Simulation summary

Crystal & Space group & Theory & Bulk elastic modulus [GPa] \\
\hline
CuZnBi & F-43m, #216 & LDA & 84 \\
Zr3Ir2In3 & P-62m, #189 & r2SCAN & 136 \\